Computed values

crystal & symmetry & functional & result \\
\hline
amorphous Mg55Al33Ti7Si5 oxide & - & a learned potential & volumetric mass density 2.966 g cm⁻³; atomic density 85.781 atoms/nm³; mean coordination of the cations 4.664 \\
La$_2$YIr & Pnma, #62 & DFT (r2SCAN) & ρ$_{calc}$ 7.63 g cm⁻³; energy above the convex hull of competing phases 29 meV per atom; cohesive energy of the solid 5.31 eV per atom; N(E$_F$) 0.89 per eV per atom \\